Calculated properties

* hafnium diselenide (P-3m1), temperature: 300: r2SCAN+rVV10 c-axis phonon thermal conductivity κ_ph at room temperature (Boltzmann transport equation, r²SCAN meta-GGA) 2.19 W/(m K)
* ZnCdSe2 (I-42d), temperature: 300: r2SCAN+rVV10 c-axis phonon thermal conductivity κ_ph at room temperature (Boltzmann transport equation, r²SCAN meta-GGA) 5.21 W/(m K)